monoclinic Li₄SrLa₁₅Co₄O₃₂ (space group C2)
functional: r2SCAN+U
remark: not an altermagnet
maximum spin polarization of the current over all directions: 0.00 %
largest altermagnetic splitting between spin-up and spin-down bands: 0.00 eV
average AM spin splitting: 0.000 eV

monoclinic GdMoO₅ (space group P2₁/c)
functional: r²SCAN
remark: not an altermagnet
maximum spin polarization of the current over all directions: 0.00 %
largest altermagnetic splitting between spin-up and spin-down bands: 0.00 eV
average AM spin splitting: 0.000 eV

trigonal BaCoO₂ (space group P3₁21)
functional: r2SCAN+U
maximum spin polarization of the current over all directions: 0.00 %
largest altermagnetic splitting between spin-up and spin-down bands: 0.00 eV
average AM spin splitting: 0.000 eV

triclinic Bi₂Cu₅B₄O₁₄ (space group P1̄)
functional: r2SCAN+U
remark: not an altermagnet
maximum spin polarization of the current over all directions: 0.00 %
largest altermagnetic splitting between spin-up and spin-down bands: 0.00 eV
average AM spin splitting: 0.000 eV